DFT results

Formula; Symmetry; System; Functional; Remark; Result
Ba3 Pt1; Cmcm; -; r²SCAN+rVV10; -; nearest neighbours (Ba–Pt) 3.09 Å
amorphous Si87Al13 oxynitride with 87% N; -; -; r²SCAN+rVV10; a learned potential made the glass; "mean Born charge (Al) 2.79 e; mean Born charge (N) -2.42 e; mean Born charge (O) -2.07 e; mean Born charge (Si) 3.27 e"
F5 Sb1 Sr1; Pbcm; mobile holes (h⁺); r²SCAN with spin–orbit coupling; -; "Seebeck coefficient at 300 K (doping 1e+18 per cm³) 656 μV/K; Seebeck coefficient at 300 K (doping 1e+19 per cm³) 458 μV/K; Seebeck coefficient at 300 K (doping 1e+20 per cm³) 263 μV/K; Seebeck coefficient at 300 K (doping 1e+21 per cm³) 87 μV/K"
Fe2 Mn3 O8; C2/m; -; r²SCAN+U shifted to the HSE06 gap; -; "refractive index at long wavelengths 2.86; electronic permittivity 8.18; refractive index at 589 nm 2.38; birefringence at long wavelengths 0.731; birefringence at 589 nm 0.312; onset of direct absorption at 1 per μm 1.13 eV"
K2OsO4; C2/m; -; HSE; -; theoretical least direct gap 2.44 eV
MoSi2-type HfPd2(112) surface; -; -; r²SCAN; -; work function 3.99 eV
Cl2 Cs2 F2 Hg1; I4/mmm; -; r²SCAN+rVV10; -; "electrons per atom (filled shells, F 2p) 5.8; band centre from the valence band top (filled shells, F 2p) -2.00 eV"
Ga6 Pt1 Rh5; Immm; -; r²SCAN; -; bulk modulus 206 GPa
Al4 La1 Rh1 Si2; P4/mmm; -; PET-OMAD-S (machine-learned potential); -; lowest optical phonon at the zone centre (negative if imaginary) -128.3 cm⁻¹
TlPbCoCl5; C2/c; -; r²SCAN+U+rVV10; -; energy of formation -1.14 eV/atom
Ca2 In8 Ir1; P4/mmm; -; r²SCAN; -; "permittivity at 633 nm (ε1) -17; permittivity at 633 nm (ε2) 25"
Mn8 Nb1 Ni3; P3m1; -; r²SCAN; doubtful; volume 12.9 Å³/atom